{"formula": "SrCu2GeSb2", "sg": "P-3m1, No. 164", "case": "(0001)-plane biaxial strain: +1%", "xc": "DFT (r2SCAN)", "lattice strain perpendicular to the (0001) planes [%]": -1.254}
{"formula": "In4Te2SeS", "sg": "R3m, No. 160", "case": "(0001)-plane biaxial strain: +0.75%", "xc": "HSE06+D3", "lattice strain perpendicular to the (0001) planes [%]": -0.678}
{"formula": "As2S2Se", "sg": "R3m", "case": "-0.5% biaxial strain in the (0001) plane", "xc": "HSE06+D3", "lattice strain perpendicular to the (0001) planes [%]": 0.412}
{"formula": "FrKF2", "sg": "R-3m, No. 166", "case": "(0001)-plane biaxial strain: -1.2%", "xc": "DFT (r2SCAN)", "lattice strain perpendicular to the (0001) planes [%]": 1.219}